{"formula": "LaIr2Si2", "sg": "P4/nmm", "xc": "SOGGA", "density of states within about 0.4 eV of the Fermi level [states/eV per atom]": 0.553}
{"formula": "CaLa3Au2Si2", "sg": "P1", "xc": "r2SCAN", "density of states within about 0.4 eV of the Fermi level [states/eV per atom]": 0.687}
{"formula": "PI5", "sg": "P4/nmm", "case": "at 4 GPa", "xc": "BEEF-vdW", "remark": "doubtful", "density of states within about 0.4 eV of the Fermi level [states/eV per atom]": 0.654}
{"formula": "TiSn2PtS8", "sg": "P2/m", "case": "neutral S_Sn defect (site 1 of 2), periodic cell with 24 atoms", "xc": "r2SCAN", "density of states within about 0.4 eV of the Fermi level [states/eV per atom]": 0.157}
{"formula": "MnAl2Ge", "sg": "Cmcm", "case": "antiferromagnetic order between adjacent (001) planes", "xc": "LDA", "density of states within about 0.4 eV of the Fermi level [states/eV per atom]": 0.582, "largest spin moment on one atom [μB]": 0.000, "energy relative to the ferromagnetic start [meV per Mn atom]": -1.54}
{"formula": "CaPd2Sb", "sg": "Pnma", "case": "Ta_Ca defect, on 1 of 8 sublattice sites", "xc": "HSE06", "density of states within about 0.4 eV of the Fermi level [states/eV per atom]": 0.230}
{"formula": "FeCo9Pt2", "sg": "P3m1", "case": "+2% (11-20) biaxial strain", "xc": "HSE06", "remark": "doubtful: the cells may be in different spin or electronic states, so their differences needn't come from the stated change", "density of states within about 0.4 eV of the Fermi level [states/eV per atom]": 0.266, "spin polarisation near the Fermi level [%]": -14.31, "largest spin moment on one atom [μB]": 3.166}
{"formula": "Cr3Ni5", "sg": "Cmmm", "case": "neutral Vac_Cr defect (next to 2 Cr and 10 Ni), periodic cell with 32 atoms", "xc": "PBEsol", "remark": "doubtful", "density of states within about 0.4 eV of the Fermi level [states/eV per atom]": 1.278, "spin polarisation near the Fermi level [%]": 26.00, "net spin moment of the cell [μB]": 3.27, "largest spin moment on one atom [μB]": 1.585}
{"formula": "Fe6Al3VSi2", "sg": "Cmmm", "case": "+0.8% [001] uniaxial strain", "xc": "r2SCAN", "density of states within about 0.4 eV of the Fermi level [states/eV per atom]": 0.699, "energy relative to the unstrained cell [meV/atom]": 0.674, "uniaxial stress, positive in tension [GPa]": 2.606}
{"formula": "Sc2NbB6", "sg": "P6/mmm", "case": "neutral Vac_Sc defect, periodic cell with 27 atoms", "xc": "MN15-L", "density of states within about 0.4 eV of the Fermi level [states/eV per atom]": 0.185}
{"formula": "Co3Ni3Ge2Si4", "sg": "Pm", "case": "at 16 GPa", "xc": "MS2", "remark": "doubtful: the average over energy may be far from the value at the Fermi level itself, and can even change the other way", "density of states within about 0.4 eV of the Fermi level [states/eV per atom]": 0.434}
{"formula": "RuCo5Cu2", "sg": "P-6m2", "case": "Mn_Co defect (site 2 of 3), 5% Mn doping", "xc": "PBEsol", "density of states within about 0.4 eV of the Fermi level [states/eV per atom]": 1.103, "spin polarisation near the Fermi level [%]": -25.35, "net spin moment of the cell [μB]": 32.52, "largest spin moment on one atom [μB]": 2.557}
{"formula": "ZrPdAg", "sg": "I4mm", "xc": "LDA", "density of states within about 0.4 eV of the Fermi level [states/eV per atom]": 0.504}
{"formula": "murdochite-type Cu6PbO8", "case": "at 6 GPa", "xc": "WC", "density of states within about 0.4 eV of the Fermi level [states/eV per atom]": 0.419}
{"formula": "Hf4ZnN2", "sg": "P21/m", "case": "neutral Vac_Hf defect (3-fold site), periodic cell with 28 atoms", "xc": "PBEsol", "density of states within about 0.4 eV of the Fermi level [states/eV per atom]": 0.412}
{"formula": "MgTa2O5", "sg": "Cmcm", "xc": "PBEsol+U", "density of states within about 0.4 eV of the Fermi level [states/eV per atom]": 0.143}
{"formula": "ordered Ta0.8Nb0.2N", "sg": "Cm", "xc": "r2SCAN+SOC", "density of states within about 0.4 eV of the Fermi level [states/eV per atom]": 0.042}
{"formula": "TiMoSe3Te", "sg": "P3m1", "case": "neutral Te_Se defect (site 3 of 3), periodic cell with 24 atoms", "xc": "r2SCAN+D3(BJ)", "density of states within about 0.4 eV of the Fermi level [states/eV per atom]": 0.327}
{"formula": "CMo2", "sg": "P-3m1", "xc": "HSE06", "density of states within about 0.4 eV of the Fermi level [states/eV per atom]": 0.395}
{"formula": "Hf2CrIn", "sg": "P4/mmm", "case": "neutral O_i defect, periodic cell with 32 atoms", "xc": "rVV10", "density of states within about 0.4 eV of the Fermi level [states/eV per atom]": 0.704}
{"formula": "ZrNi3Zn2", "sg": "P-3m1", "xc": "HSE06", "density of states within about 0.4 eV of the Fermi level [states/eV per atom]": 0.482}
{"formula": "CuCo2Al3", "sg": "I4/mmm", "xc": "HSE06", "density of states within about 0.4 eV of the Fermi level [states/eV per atom]": 0.307, "shear modulus (Hill average) [GPa]": 94.19, "Young's modulus (Hill average) [GPa]": 239.4, "elastic constant C11 [GPa]": 330.6, "elastic constant C12 [GPa]": 63.02, "elastic constant C13 [GPa]": 140.6}
{"formula": "Hf3B2Bi", "sg": "P63/mmc", "case": "neutral N_i defect, periodic cell with 36 atoms", "xc": "HSE03", "density of states within about 0.4 eV of the Fermi level [states/eV per atom]": 0.319}
{"formula": "NbWRu2Ni4Si10", "sg": "C2", "xc": "M11-L", "density of states within about 0.4 eV of the Fermi level [states/eV per atom]": 0.235}
{"formula": "Ti2TaW2N5", "sg": "P3m1", "case": "neutral Vac_W defect (site 2 of 2), periodic cell with 40 atoms", "xc": "r2SCAN+SOC", "density of states within about 0.4 eV of the Fermi level [states/eV per atom]": 0.417}
{"formula": "Ta3V2CN4", "sg": "P-6m2", "case": "Ti substituting for Ta (site 1 of 2), 1 in 12", "xc": "HSEsol+SOC", "density of states within about 0.4 eV of the Fermi level [states/eV per atom]": 0.344}
{"formula": "HfTa2AlC2", "sg": "P63/mmc", "case": "Ti_Hf defect, 12.5% Ti doping", "xc": "MS-PBEl", "density of states within about 0.4 eV of the Fermi level [states/eV per atom]": 0.280}
{"formula": "SrNiRuGe2", "sg": "I-4m2", "xc": "TM", "density of states within about 0.4 eV of the Fermi level [states/eV per atom]": 0.436}
{"formula": "Hf2Pt2Se3Te5", "sg": "P1", "case": "Fe substituting for Pt (site 2 of 2), 1 in 4", "xc": "SOGGA", "density of states within about 0.4 eV of the Fermi level [states/eV per atom]": 0.362, "spin polarisation near the Fermi level [%]": -26.04, "net spin moment of the cell [μB]": 1.477, "largest spin moment on one atom [μB]": 1.621}
{"formula": "Pt2Si3", "sg": "P63/mmc", "case": "Rh substituting for Pt, 25% Rh", "xc": "r2SCAN", "density of states within about 0.4 eV of the Fermi level [states/eV per atom]": 0.256}
{"formula": "NiCo2S4", "sg": "Fd-3m", "xc": "r2SCAN", "density of states within about 0.4 eV of the Fermi level [states/eV per atom]": 0.541}
{"formula": "Ta2N", "sg": "P-31m", "case": "Ga_Ta defect, 16.7% Ga doping", "xc": "r2SCAN+SOC", "density of states within about 0.4 eV of the Fermi level [states/eV per atom]": 0.320}